DFT results

| crystal | space group | case | theory | result | experiment |
|---|---|---|---|---|---|
| NiCoMn2O6 | R3, No. 146 | - | PET-OMat, quasi-harmonic to first order, at constant pressure (on a structure that the potential relaxed and DFT didn't) | C_p at 300 K (MLIP) 191 J/(mol K) | - |
| rock-salt TiC | Fm-3m | - | PBEsol | average linear thermal expansion coefficient at 300 K 5.492 ppm/K; heat-capacity-weighted average of the mode Grüneisen parameters at 300 K 1.542; isobaric heat capacity C_p at T = 300 K 34.24 J/(mol K); 298.15 K entropy 24.18 J/(mol K) | linear thermal expansion coefficient 7.4 10⁻⁶/K (mean value), heat capacity 33.64 J/(mol K) (298 K), standard entropy 24.2 J/(mol K) (298.15 K) |
| In4P3As | P-43m | - | PBEsol | lowest ω_opt(Γ) (< 0 if imaginary) 57.29 cm-1; average linear thermal expansion coefficient at 300 K 4.674 ppm/K; heat-capacity-weighted average of the mode Grüneisen parameters at 300 K 0.613; isobaric heat capacity C_p at T = 300 K 183.92 J/(mol K); 298.15 K entropy 271.84 J/(mol K) | - |
| KAgSe | P63/mmc, No. 194 | element: K | PBEsol, harmonic, at constant volume | harmonic C_v(298 K) from PBEsol 72.9 J/(mol K) | - |
| ReRhPt | Pnma, No. 62 | element: Pt | PBEsol, harmonic | PBEsol first phonon gap edge ratio (upper/lower, 1 if gapless) 1; ZPE (PBEsol) 29.4 meV/atom; PBEsol vibrational entropy S_vib at 298 K 100.5 J/(mol K); PBEsol platinum phonon band center 147 cm-1; PBEsol ⟨F⟩ of Pt 266 N/m; one-dimensional root mean square displacement of platinum atoms at 0 K (PBEsol) 0.0254 Å | - |
| AuCu3-type ScIn3 | - | - | PBEsol | lowest ω_opt(Γ) (< 0 if imaginary) 90.17 cm-1; average linear thermal expansion coefficient at 300 K 19.09 ppm/K; heat-capacity-weighted average of the mode Grüneisen parameters at 300 K 2.030; isobaric heat capacity C_p at T = 300 K 101.72 J/(mol K); 298.15 K entropy 170.08 J/(mol K) | - |
| NaPd3H | Pm-3m, No. 221 | - | PBEsol, quasi-harmonic to first order, at constant pressure, with the electrons' part, if any | constant-pressure heat capacity at 300 K calculated with PBEsol 121.5 J/(mol K) | - |
| WNiB2 | P21/m | - | r2SCAN, harmonic, at constant volume | r2SCAN harmonic phonon heat capacity at 298 K 74.0 J/(mol K) | - |